DFT results

tetradymite-type Sb2Te2Se, neutral Se monovacancy, Se-rich / r²SCAN+rVV10 / formation energy without structural relaxation: 2.16 eV / total magnetic moment change ΔM: 0.0 μB
Ca2Ni2Ge2N in C2/m / r2SCAN / L*: 74 / CIE a*: 2 / CIELAB b* (+ yellow, − blue): 5 / C* value in CIELAB color space: 5
intermetallic MgZr4 in I4/m / r2SCAN / per-atom electron population of the occupied Zr(4d) states: 3.2 / band center ε_4d − EF of occupied Zr states: -1.35 eV
Ti2Rh2AsP in P-4m2, at the lattice parameters of Zr2Rh2AsP / PBEsol (remark: doubtful) / ε(0): 30.6
Nb3BAs in Cmcm / r2SCAN / compression modulus: 199 GPa
tetragonal SrSnO3 in I4/mcm, O vacancy, site 4a at 0 0 0.25, in the growth that favours it most / r²SCAN with HSE06 band edges / energy of defect formation with the Fermi level at the gap centre: -0.39 eV
BaIn(BO3)F2 in P63/m / r2SCAN / average on-site IFC (Ba): 73 N/m / average on-site IFC (In): 319 N/m / average on-site IFC (B): 638 N/m / average on-site IFC (O): 332 N/m / average on-site IFC (F): 79 N/m
HfVPd6 in Fm-3m, double counting: fixed, bands: r2scan, kelvin: 600 / r²SCAN+DMFT at 600 K with a fixed double counting / magnetic-ion share of the DMFT DOS at the gap edge where that share is smaller (0 if gapless or if a wide band sets the gap): 0.00 %
Ca3Sc2S5 in R-3m / r²SCAN, for the best-conducting or the mean polarisation / lowest plasmon energy (best-conducting or mean polarization): 1.81 eV
CeCoGeH in P4/nmm, -0.8% biaxial strain in the (110) plane / r2SCAN (remark: doubtful: the average over energy may be far from the value at the Fermi level itself, and can even change the other way) / D(E) averaged from about 0.2 eV below to about 0.2 eV above EF: 0.921 states/eV per atom
CaGe2NbO7 in C2 / r²SCAN shifted to the HSE06 gap / calculated onset–gap separation (E_onset − E_gap): 0.04 eV / E_onset (direct absorption, α = 10/μm): 2.25 eV / direct absorption coefficient at 589 nm: 0.00 per μm / maximum theoretical PV efficiency for a 0.5-micrometer-thick absorber (direct absorption only): 11.7 %
Ni8Ge2B3 in Pmmn / r2SCAN (remark: metallic, and in good metals electrons carry most of the heat) / κe at 300 K (Wiedemann–Franz, PBEsol): 33 W m-1 K-1 / bulk modulus divided by modulus of rigidity: 2.38 / longitudinal sound velocity: 6.35 km s⁻¹ / transverse sound velocity: 3.30 km s⁻¹ / average sound velocity: 3.69 km s⁻¹ / Debye temperature TD: 513 K / minimum lattice thermal conductivity: 1.6 W m-1 K-1